orthorhombic Hf3V2Ga6 in #59, (1 0 1) facet, slab: large by RPBE → RPBE ΔE_ads(*H) -0.89 eV
cubic ordered Cd0.25Zn0.75S in #215, (1 0 0) facet by RPBE → RPBE ΔE_ads(*H) 1.36 eV